First-principles data

At the DFT (PBEsol) level, HgTe [P63/mmc] shows a unit-cell volume of 110.4 Å³, a number of atoms in the cell of 4 and a volume per atom of 27.59 Å³.
According to r2SCAN+rVV10, Hg2Zn3O5 [Pc] has a conventional cell volume of 1054 Å³, a number of formula units Z of 8 and a volume per atom of 13.17 Å³.
At the DFT (PBEsol) level, In4AlPSb4 [R3m] shows a conventional cell volume (hexagonal axes) of 946.9 Å³ and a number of formula units Z of 3.
According to MACE-MPA-0 (machine-learned potential), ordered PbGe0.75Sn0.25 [Cm] (remark: doubtful: it relaxed to a cell whose proportions differ from the given one's by over 8%) has a cell volume V of 508.3 Å³ and a number of atoms in the cell of 16.